compound & space group & experiment & functional & remark & result \\
\hline
VS & #187 & VS (B8, P63/mmc): standard entropy = 60.7 J/(mol K) (298 K) & PET-OMAD-S (machine-learned potential) & - & mean linear thermal expansion coefficient at 300 K 8.890 10⁻⁶/K; mean Grüneisen parameter at 300 K 1.669; heat capacity at constant pressure at 300 K 42.44 J/(mol K); entropy at 298.15 K 38.74 J/(mol K) \\
Ti$_5$WSn$_2$ & #139 & - & DFT-r2SCAN & - & energy above hull 67 meV/atom; cohesive energy 4.99 eV/atom; states at Fermi level 0.81 per eV per atom; unenhanced Sommerfeld coefficient 15.28 mJ/(mol K²); density 7.81 g/cm³; formation energy with spin-orbit coupling -0.248 eV/atom \\
NiCuSn4 & P4/mmm & - & DFT-r2SCAN & - & energy above hull 69 meV/atom; cohesive energy 3.61 eV/atom; states at Fermi level 0.36 per eV per atom; unenhanced Sommerfeld coefficient 5.10 mJ/(mol K²); density 7.84 g/cm³; formation energy with spin-orbit coupling -0.007 eV/atom \\
FeCo$_2$ & #139 & - & DFT-r2SCAN & - & energy above hull 7 meV/atom; cohesive energy 4.85 eV/atom; states at Fermi level 0.62 per eV per atom; unenhanced Sommerfeld coefficient 4.41 mJ/(mol K²); density 8.55 g/cm³ \\
NiAsTe & #31 & - & PBEsol+DMFT & - & electronic heat capacity coefficient γ 4.719 mJ/(mol K²) \\
TaRh & #51 & - & PBEsol+DMFT & - & electronic heat capacity coefficient γ 3.896 mJ/(mol K²) \\
TiW & #11 & - & DFT-r2SCAN & - & vibrational entropy (50 K) 5.0 J/(mol K); vibrational entropy (100 K) 19.8 J/(mol K); vibrational entropy (200 K) 46.0 J/(mol K); vibrational entropy (298 K) 64.2 J/(mol K); vibrational entropy (600 K) 97.8 J/(mol K); vibrational entropy (1000 K) 123.2 J/(mol K) \\
Ba$_2$Ca$_2$As$_2$O & #139 & - & r2SCAN+rVV10, harmonic & - & ratio of the lowest phonon gap's upper edge to its lower (1 if there is no gap) by r2SCAN 1; zero-point energy by r2SCAN 29.7 meV per atom; vibrational entropy at 298 K by r2SCAN 252.0 J/(mol K) \\
Mn2Au8Ga & C2/m & - & DFT-r2SCAN & - & energy above hull 45 meV/atom; cohesive energy 3.51 eV/atom; states at Fermi level 0.28 per eV per atom; unenhanced Sommerfeld coefficient 7.4 mJ/(mol K²); density 15.59 g/cm³; formation energy with spin-orbit coupling -0.181 eV/atom \\
Pr$_7$C$_3$I$_{10}$ & #2 & - & r2SCAN+rVV10 & 4f levels left out & energy above hull 0.0 meV/atom; states at Fermi level 0.21 per eV per atom; unenhanced Sommerfeld coefficient 10.0 mJ/(mol K²); density 5.62 g/cm³; formation energy with spin-orbit coupling -1.362 eV/atom \\
Sc2TiRh3 & Cmmm & - & DFT-r2SCAN & - & energy above hull 24 meV/atom; cohesive energy 5.81 eV/atom; states at Fermi level 0.73 per eV per atom; unenhanced Sommerfeld coefficient 10.38 mJ/(mol K²); density 7.73 g/cm³ \\
amorphous SiO$_2$–CaO–BaO (57 mol% SiO$_2$, 24 mol% CaO, 19 mol% BaO) & - & - & r2SCAN+rVV10 & a learned potential made the glass & vibrational entropy at 300 K 2.24 k_B per atom; zero-point energy 85.2 meV/atom \\